Simulation summary

| formula | space group | system | theory | remark | result |
|---|---|---|---|---|---|
| Ca6Pd5 intermetallic | Immm | - | r²SCAN-L | - | magnetisation 0.00 T; size of the spin polarisation at Fermi level 0.00 % |
| Cu2DyGaO7Sr2(310) slab | Ima2 | outermost layer Ga, subsurface O and, on the other side, outermost layer Cu, subsurface Cu and SrO2 | r2SCAN | - | mean surface energy 1.32 J/m²; mean tensile surface stress averaged over directions 0.5 N/m |
| barium strontium technetium oxide (BaSrTcO4) | I4mm | - | r2SCAN | - | formation energy -2.58 eV per atom |
| scandium hafnium boride (ScHf2B6) | P-31m | neutral scandium-on-hafnium antisite defect (Sc_Hf), 27-atom host supercell, chemical potentials taken from the elemental phases | rMS-RPBEl | doubtful: it includes the strain energy of another functional's geometry | formation energy 0.75 eV |